Crystal; Symmetry; System; Functional; Remark; Result; observed
Sc6HfIn; P4/mmm; -; DFT-r2SCAN; -; product of resistivity and electron mean free path along the least favourable axis 28.8 ×10⁻¹⁶ Ω m²; -
V4Rh5In; P4/mmm; -; DFT-r2SCAN; -; "V 3d partial density of states at the Fermi level per eV per V atom 1.07; Rh 4d partial density of states at the Fermi level per eV per Rh atom 0.37; In 5s partial density of states at the Fermi level per eV per In atom 0.027; In 5p partial density of states at the Fermi level per eV per In atom 0.12"; -
BaCu3Ni2; Cmcm; -; r²SCAN, from the Fermi surface; -; ⟨ħω_p⟩ 2.76 eV; -
BiCuS2; Pnma; interstitial Cu, in the growth that favours it most; r²SCAN+rVV10 with HSE06 band edges; -; defect formation energy at mid-gap 0.64 eV; -
Al3BC3; P63/mmc; -; r²SCAN with the gap of HSE06, with independent particles; -; "film extinction coefficient at 248 nm 1.00; 248 nm refractive index (RI) of the film 3.37"; -
AuCa2Ga4Pt3; P-4m2; -; DFT-r2SCAN; -; cell volume per atom 19.2 Å³/atom; -
Te; R-3; at 1.5 GPa; r²SCAN+D3(BJ); -; CBM effective mass 0.10 m_e; Te (P3121) at ambient pressure: electron mass 0.08 m_e (density-of-states)
BiLiPb; P4/nmm; -; PET-OMAD-S+D3(BJ) (machine-learned potential); without LO-TO splitting; highest Γ-point phonon frequency 299 cm-1; -
As3FeO9; Cc; -; r²SCAN+U shifted to the HSE06 gap; -; "RI at 589 nm (along b) 1.82; RI at 589 nm (60° from the c axis) 1.84; refractive index at 589 nm in a direction 23° from the a axis 1.85"; -
HfTa5B4; P4/m; -; DFT-r2SCAN; -; "ε2^inter(0.5 eV) 46; ε2^inter(0.75 eV) 36; ε2^inter(1 eV) 28; ε2^inter(1.25 eV) 20; ε2^inter(1.5 eV) 17; ε2^inter(2 eV) 21"; -
Hf2NPdTi; P4/mmm; -; DFT-r2SCAN; -; enthalpy of formation -1.06 eV/atom; -
Ba3ClInS4; I4/mcm; -; DFT-HSE06; -; computed electronic band gap 3.86 eV; -
PbGdF5; C2/c; -; DFT-r2SCAN; -; "electric field gradient Vzz at Pb 7.53 ×10²¹ V/m²; EFG asymmetry (Pb) 0.05; electric field gradient Vzz at Gd 11.2 ×10²¹ V/m²; EFG asymmetry (Gd) 0.00; absolute value of the nuclear quadrupole coupling constant of gadolinium 345 MHz; highest pure quadrupole resonance frequency of gadolinium 173 MHz"; -
GaIrS; Pmn21; -; DFT-PBEsol; -; wavenumber of the lowest-lying optical phonon at the Brillouin zone centre (negative if imaginary) 93.70 cm-1; -
C1b MnPtSn; -; -; DFT-r2SCAN; -; magnitude of the spin polarization at the Fermi level 26 %; -
ordered In0.5Al0.5Sb; R3m; O_Sb, site 3a at 0 0 0.62, in the growth that favours it most; r²SCAN+rVV10 with HSE06 band edges; -; "ΔEf(q = +1) with the Fermi energy at the VBM 3.35 eV; ΔEf(q = 0) with the Fermi energy at the VBM 3.74 eV; ΔEf(q = -1) with the Fermi energy at the VBM 3.84 eV; ΔEf(q = -2) with the Fermi energy at the VBM 5.06 eV; ΔEf(q = -3) with the Fermi energy at the VBM 6.17 eV"; -